DFT results

| Compound | Symmetry | Theory | Result |
|---|---|---|---|
| Zr2TiSiO8 | I-4 | MACE-MPA-0+D3(BJ) (machine-learned potential) | cell volume V 253.4 Å³; number of formula units Z 2 |
| Nd5Zn4I | P4/mmm | r2SCAN+rVV10 | unit-cell volume 257.8 Å³; number of formula units Z 1 |
| theta-tantalum mononitride | - | HSE | unit cell volume (2 atoms) 21.34 Å³; volume per atom 10.67 Å³ |
| Sc2AsS | #62 | r²SCAN | conventional cell volume (16 atoms) 314.9 Å³ |
| Ru2GeSb | #26 | r²SCAN | unit cell volume (8 atoms) 132.8 Å³ |
| BaPdAs2 | #63 | GGA-PBEsol | unit cell volume (16 atoms) 363.8 Å³ |
| Ba3Nb2Mo2O12 | Ama2 | GGA-PBEsol | unit cell volume (152 atoms) 2041 Å³; volume per atom 13.43 Å³ |
| Ag5AuTe6 | P-1 | r2SCAN+rVV10 | cell volume V (Z = 1) 312.2 Å³ |
| barium monoxide | #194 | DFT-LDA | unit cell volume 95.26 Å³; number of formula units Z 2 |
| Ca2Pd6Sb | #12 | r²SCAN | unit cell volume (18 atoms) 343.1 Å³ |
| BaRuGa3 | #8 | r²SCAN | unit cell volume 448.4 Å³; number of atoms in the cell 20; volume per atom 22.42 Å³ |
| CoPt3 | P4/mmm | rSCAN | cell volume V 57.34 Å³; number of atoms in the cell 4 |